In₂CdCl₄ (Pbam) by r²SCAN+rVV10 → shortest Cd–Cl distance 2.59 Å, shortest In–Cl distance 2.98 Å
NiS₂O₆F₂ (P-3) by r²SCAN+U+rVV10 → shortest S–O distance 1.45 Å, shortest S–F distance 1.56 Å, shortest Ni–O distance 2.04 Å
Pd₅RuSc₆ (Cmmm) by r²SCAN → shortest Sc–Ru distance 2.79 Å, shortest Sc–Pd distance 2.81 Å
GaCoTb₃S₇ (P6₃) by r²SCAN → shortest Ga–S distance 2.24 Å, shortest Co–S distance 2.44 Å, shortest Tb–S distance 2.75 Å